DFT results

We ran r2SCAN+SOC on electrons in C6H6CaCl2N2O (Pc) and found that its 600 K Seebeck coefficient when doped to 1e+18 carriers per cubic centimeter is -691 μV/K, its 600 K Seebeck coefficient when doped to 1e+19 carriers per cubic centimeter is -492 μV/K, its 600 K Seebeck coefficient when doped to 1e+20 carriers per cubic centimeter is -295 μV/K and its 600 K Seebeck coefficient when doped to 1e+21 carriers per cubic centimeter is -105 μV/K.

When electrons in Sc2TiO5 (Cmc21, No. 36) is calculated with HSE06+SOC, the 600 K Seebeck coefficient when doped to 1e+18 carriers per cubic centimeter is -780 μV/K, the 600 K Seebeck coefficient when doped to 1e+19 carriers per cubic centimeter is -582 μV/K, the 600 K Seebeck coefficient when doped to 1e+20 carriers per cubic centimeter is -384 μV/K and the 600 K Seebeck coefficient when doped to 1e+21 carriers per cubic centimeter is -188 μV/K.